Calculated properties

1. trigonal CsF$_6$O$_6$Sc$_3$Se$_2$ in P$\bar{3}$m1: r²SCAN Bader partial charge averaged over Cs sites 0.92 e, Bader partial charge averaged over Sc sites 2.23 e, Bader partial charge averaged over Se sites 2.10 e, Bader partial charge averaged over O sites -1.18 e, Bader partial charge averaged over F sites -0.79 e
2. orthorhombic Ca$_3$Cu$_7$Ge$_4$ in Imm2: r²SCAN imaginary dielectric function ε$_2$ (interband only) at 0.5 eV 41, imaginary dielectric function ε$_2$ (interband only) at 0.75 eV 31, imaginary dielectric function ε$_2$ (interband only) at 1 eV 23, imaginary dielectric function ε$_2$ (interband only) at 1.25 eV 26, imaginary dielectric function ε$_2$ (interband only) at 1.5 eV 31, imaginary dielectric function ε$_2$ (interband only) at 2 eV 19
3. monoclinic Bi$_2$MnSe$_4$ in C2/m, 300 K: r²SCAN+rVV10 median velocity of phonons carrying heat along the worst-conducting direction 1.1 km s⁻¹, median lifetime of phonons carrying heat along the worst-conducting direction 17 ps
4. monoclinic Cr$_2$MgO$_6$ in C2/m: r²SCAN+U ΔE to next VB (same spin) 0.33 eV
5. trigonal ordered Ta$_{0.25}$Nb$_{0.75}$Zn$_2$ in P3m1: r²SCAN ω$_p$ 2.37 eV, root-mean-square Fermi velocity 2.80 ×10⁵ m/s, ρ$_0$ × λ 31.8 ×10⁻¹⁶ Ω m², smallest intraband plasma frequency 2.23 eV, maximum plasma energy ħω_p 2.63 eV, ρ × λ (best axis) 29.9 ×10⁻¹⁶ Ω m²
6. monoclinic H$_4$O$_4$P$_2$Sr in C2/c: r²SCAN+rVV10 total magnetic moment per atom 0.0 Bohr magnetons per atom
7. rhombohedral CrGa$_3$Rh$_4$ in R$\bar{3}$m: r²SCAN principal EFG component V$_{zz}$ at the Cr site 2.49 ×10²¹ V/m², electric field gradient asymmetry η at the chromium nucleus 0.14, Cr NQCC (absolute value) 9.02 MHz, highest ν$_{NQR}$(Cr) 4.52 MHz
8. orthorhombic AgCl$_4$Li$_3$ in Pmn2$_1$: r²SCAN cell volume per atom 22 Å³ per atom
9. columbite-type NiO$_6$V$_2$, (100) face, top layer O, then V: r²SCAN+U vertical relaxation of surface oxygen (negative towards the centre of the slab) -0.07 angstrom
10. orthorhombic Co$_5$MnTi$_6$ in Immm: r²SCAN incompressibility 161 GPa
11. Zr5Rh in Cmmm: r²SCAN ΔH$_f$ -0.2 eV per atom
12. BiMg2InO6 in R3, at 600 K: r²SCAN frequency below which phonons contribute 50% of κ$_L$ 63 cm⁻¹, frequency below which phonons contribute 90% of κ$_L$ 114 cm⁻¹